{"compound": "epsilon-Bi2O3", "space_group": "Pccn, orthorhombic", "system": "holes", "method": "r2SCAN + SOC", "900 K Seebeck coefficient when doped to 1e+18 carriers per cubic centimeter [μV K⁻¹]": 756, "900 K Seebeck coefficient when doped to 1e+19 carriers per cubic centimeter [μV K⁻¹]": 558, "900 K Seebeck coefficient when doped to 1e+20 carriers per cubic centimeter [μV K⁻¹]": 362, "900 K Seebeck coefficient when doped to 1e+21 carriers per cubic centimeter [μV K⁻¹]": 181}
{"compound": "FeInB2O6", "space_group": "R-3, rhombohedral", "method": "r2SCAN+U", "calculated energy band gap [eV]": 2.62}
{"compound": "MgNa2KH5", "space_group": "Immm, orthorhombic", "method": "r²SCAN", "distance to the convex hull [meV atom⁻¹]": 24, "E_coh per atom [eV per atom]": 2.13, "mass density [g/cc]": 1.52}
{"compound": "PtCo3", "space_group": "Pmmn, orthorhombic", "method": "r²SCAN", "real dielectric function ε1(633 nm)": -10, "ε2 at 633 nm": 39}
{"compound": "InAsS4", "space_group": "I-4, tetragonal", "method": "r2SCAN + SOC", "magnitude of the valence-band spin splitting [meV]": 0.00, "conduction-electron spin splitting [meV]": 0.00}
{"compound": "Mg6GeO8", "space_group": "Fm-3m, cubic", "system": "substitutional F impurity at the O site (F(O)), site 24e at 0.23 0 0", "method": "HSE", "(+1/−1) charge transition level above the VBM [eV]": 5.24, "(+1/−1) charge transition level below the CBM [eV]": 0.94}
{"compound": "CrB-type CaSi", "method": "G₀W₀@r2SCAN", "τe at 2 eV (G₀W₀) [fs]": 3.9, "hot-electron inelastic mean free path at 2 eV calculated with G0W0 [nm]": 1.7, "hot-electron inelastic mean free path at 5 eV calculated with G0W0 [nm]": 0.5, "quasihole lifetime at 2 eV from one-shot GW [fs]": 4.7, "inelastic scattering length of holes at 2 eV in the G0W0 approximation [nm]": 1.8}
{"compound": "NbHfAgO5", "space_group": "C2/c, monoclinic", "system": "on the lattice of AgHfVO5", "method": "GW (G₀W₀@r2SCAN)", "calculated energy band gap [eV]": 3.73}
{"compound": "Pb5Pd3La2(010)", "space_group": "Cmc2_1, orthorhombic", "method": "r²SCAN", "work function [eV]": 3.82}
{"compound": "V3Ta3N4", "space_group": "P4mm, tetragonal", "method": "GGA-PBEsol", "N(E) within ~0.2 eV of EF [states/eV per atom]": 0.474, "Voigt–Reuss–Hill shear modulus [GPa]": 140.9, "polycrystalline Young's modulus (Hill) [GPa]": 367.2, "second-order elastic constant C11 [GPa]": 553.0, "second-order elastic constant C12 [GPa]": 230.2, "second-order elastic constant C13 [GPa]": 176.7}
{"compound": "Ca2SrO3", "space_group": "P-3m1, trigonal", "method": "DD-r2SCANH with spin-orbit coupling", "DD-r2SCANH minimum direct gap minus fundamental gap [eV]": 0.31}
{"compound": "WTi2P2", "space_group": "P4/mbm, tetragonal", "method": "r²SCAN", "ρλ along the worst axis [×10⁻¹⁶ Ω m²]": 13.1}
{"compound": "film of BaTiO3 (11-20) [R3m] on Bi2MoO6 (100) [Pca2_1]", "method": "r2SCAN+rVV10", "interfacial work of separation [J/m^2]": 1.98, "minimum interfacial distance [Å]": 1.84}
{"compound": "AlGaLa", "space_group": "P6_3/mmc, hexagonal", "system": "substitutional Pb impurity at the Ga site (Pb(Ga)), 1 in 8", "method": "r²SCAN", "ΔE_sub [eV]": 0.34}
{"compound": "Ta4Ba5O15", "space_group": "P-3m1, trigonal", "system": "+1.6% uniaxial strain along [1-100]", "method": "r²SCAN", "lowest zone-center optical phonon frequency (negative if imaginary) [cm^-1]": 59.16}
{"compound": "V2Sn3S6Se4", "space_group": "P3m1", "system": "+3% uniaxial strain along [11-20]", "method": "r2SCAN+D3(BJ)", "magnetic moment per atom [μB per atom]": 0.14}
{"compound": "NiFeB", "space_group": "Ima2, orthorhombic", "method": "r²SCAN", "K0 [GPa]": 251}
{"compound": "Ge-I", "system": "P–vacancy pair (E center) (Va(Ge)–P(Ge))", "method": "r²SCAN", "pair binding energy (energy released on pairing) for P(Ge)^{+1} + Va(Ge)^{-1} ⇌ (P(Ge)–Va(Ge))^{0} [eV]": 0.78, "pair binding energy (energy released on pairing) for P(Ge)^{+1} + Va(Ge)^{-2} ⇌ (P(Ge)–Va(Ge))^{-1} [eV]": 0.97, "pair binding energy (energy released on pairing) for P(Ge)^{+1} + Va(Ge)^{-3} ⇌ (P(Ge)–Va(Ge))^{-2} [eV]": 1.16, "pair binding energy (energy released on pairing) for P(Ge)^{+1} + Va(Ge)^{-4} ⇌ (P(Ge)–Va(Ge))^{-3} [eV]": 1.28}
{"compound": "SrBiO5N", "space_group": "Cm, monoclinic", "method": "r²SCAN", "remark": "signs depend on the cell's orientation", "piezoelectric stress coefficient e11 [C/m²]": -0.10, "piezoelectric stress coefficient e12 [C/m²]": 0.03, "piezoelectric stress coefficient e13 [C/m²]": 0.13, "piezoelectric stress coefficient e15 [C/m²]": 0.05, "piezoelectric stress coefficient e24 [C/m²]": -0.03, "piezoelectric stress coefficient e26 [C/m²]": -0.04}
{"compound": "Ga4InAgTe8", "space_group": "C2, monoclinic", "method": "HSE06 + SOC", "intrinsic electron or hole concentration at 600 K [cm⁻³]": 1.1e+16, "intrinsic electron or hole concentration at 900 K [cm⁻³]": 3.2e+17}
{"compound": "Pr2(C2O4)3·6H2O", "space_group": "P-1, triclinic", "method": "r2SCAN+rVV10", "remark": "4f levels left out", "distance to the convex hull [meV atom⁻¹]": 32, "mass density [g/cc]": 2.81}
{"compound": "MgKSb", "space_group": "P4/nmm, tetragonal", "method": "r2SCAN+rVV10", "distance to the convex hull [meV atom⁻¹]": 0.0, "E_coh per atom [eV per atom]": 2.59, "mass density [g/cc]": 3.27, "DFT+SOC formation energy [eV per atom]": -0.741}
{"compound": "CrHfB4", "space_group": "Pbam, orthorhombic", "method": "r²SCAN", "Cr spin moment magnitude (with SOC) [Bohr magnetons]": 1.16, "net spin moment with SOC [μB per formula unit]": 1.23}
{"compound": "AlNiHf4", "space_group": "I422, tetragonal", "method": "HSE", "lowest zone-center optical phonon frequency (negative if imaginary) [cm^-1]": 27.49}
{"compound": "CoLi2Rb2O4", "space_group": "P-1, triclinic", "method": "r2SCAN+U", "⟨V_Bader⟩(Rb) [Å³]": 24.5, "⟨V_Bader⟩(Li) [Å³]": 3.0, "⟨V_Bader⟩(Co) [Å³]": 9.2, "⟨V_Bader⟩(O) [Å³]": 17.5}
{"compound": "Ti3S5Se", "space_group": "Cm, monoclinic", "method": "r2SCAN+rVV10", "formation energy per atom [eV per atom]": -1.55}
{"compound": "MgSc2Zr", "space_group": "P4/mmm", "method": "r2SCAN+SOC", "calculated energy band gap [eV]": 0.00}
{"compound": "CoHf3Y3Te2", "space_group": "P-62m, hexagonal", "method": "r²SCAN", "average Bader charge of Y [e]": 1.44, "average Bader charge of Hf [e]": 0.48, "average Bader charge of Co [e]": -2.36, "average Bader charge of Te [e]": -1.69}
{"compound": "carlfriesite (CaTe3O8)", "method": "HSE", "calculated minimum direct band gap [eV]": 3.77}
{"compound": "BaGa2Si2O8", "space_group": "C2/c", "system": "N on O's site, site 8f at 0.14 0.12 0.73", "method": "HSE", "(+1/0) charge transition level above the VBM [eV]": 1.38, "(+1/0) charge transition level below the CBM [eV]": 4.62, "(0/−1) charge transition level above the VBM [eV]": 3.18, "(0/−1) charge transition level below the CBM [eV]": 2.82}
{"compound": "FrInH4", "space_group": "I41/amd", "method": "r²SCAN", "distance to the convex hull [meV atom⁻¹]": 0.0, "mass density [g/cc]": 4.33, "DFT+SOC formation energy [eV per atom]": -0.130}
{"compound": "Al6PSb5", "space_group": "P3m1, trigonal", "method": "r²SCAN", "volume per atom [Å³ per atom]": 27.9}